Simulation summary

- Ag1 O12 P3 Zr2 [R-3c, rhombohedral], free carriers (electrons): r2SCAN + SOC (remark: The electrons are so heavy that they may hop rather than move in bands, which the calculation assumes) Seebeck coefficient at 300 K (doping 1e+18 per cm³) -690 μV/K, Seebeck coefficient at 300 K (doping 1e+19 per cm³) -492 μV/K, Seebeck coefficient at 300 K (doping 1e+20 per cm³) -299 μV/K, Seebeck coefficient at 300 K (doping 1e+21 per cm³) -116 μV/K